r2SCAN + spin-orbit coupling gives alpha-YSF a SOC-induced split-off energy of the valence band of 0.13 eV, an energy separation of the spin-split valence bands of 0.00 meV, a valence-band linear Rashba/Dresselhaus spin-splitting coefficient of 0.00 eV Å, a conduction-band spin splitting of 0.00 meV and a conduction band spin splitting parameter α_c of 0.00 eV Å.

r2SCAN + spin-orbit coupling gives Ag1 F6 Rh1 Tl2 (Fm-3m) a SOC-induced split-off energy of the valence band of 0.23 eV, an energy separation of the spin-split valence bands of 0.00 meV, a valence-band linear Rashba/Dresselhaus spin-splitting coefficient of 0.00 eV Å, a conduction-band spin splitting of 0.00 meV and a conduction band spin splitting parameter α_c of 0.00 eV Å.